DFT results

1. La3Rh2Cu2Ge2Si2 (Immm): r2SCAN meta-GGA energy above the convex hull 15 meV atom⁻¹, E_coh per atom 5.23 eV per atom, electronic density of states at the Fermi level N(EF) 0.54 per eV per atom, bare linear specific-heat coefficient γb 14.0 mJ/(mol K²), crystal density 7.26 g/cm3
2. CrPdPt4 (Pmmm): r2SCAN meta-GGA energy above the convex hull 46 meV atom⁻¹, E_coh per atom 5.25 eV per atom, electronic density of states at the Fermi level N(EF) 1.28 per eV per atom, bare linear specific-heat coefficient γb 18.18 mJ/(mol K²), crystal density 17.43 g/cm3, formation energy with SOC -0.192 eV per atom
3. Y4Zn2In5 (P2/m): r2SCAN meta-GGA energy above the convex hull 89 meV atom⁻¹, E_coh per atom 3.37 eV per atom, electronic density of states at the Fermi level N(EF) 0.62 per eV per atom, bare linear specific-heat coefficient γb 16.1 mJ/(mol K²), crystal density 6.53 g/cm3
4. La2NiSb2 (P6_3/mmc): r²SCAN+rVV10 energy above the convex hull 45 meV atom⁻¹, E_coh per atom 4.96 eV per atom, electronic density of states at the Fermi level N(EF) 0.16 per eV per atom, bare linear specific-heat coefficient γb 1.90 mJ/(mol K²), crystal density 6.93 g/cm3, formation energy with SOC -1.173 eV per atom